KTbGeS4 [P21] by DFT-r2SCAN (remark: 4f moments left out) => total magnetic moment per atom 0.0 μ_B/atom
Fe5Co3 [Cmmm], +1.5% biaxial strain in the (001) plane, other dimensions held by DFT-PBE => total magnetic moment per atom 2.3 μ_B/atom
Li2LuCuCl6 [P-31c] by DFT-r2SCAN => total magnetic moment per atom 0.0 μ_B/atom
RbNiAuS2 [C2/m] by r2SCAN+rVV10 => total magnetic moment per atom 0.0 μ_B/atom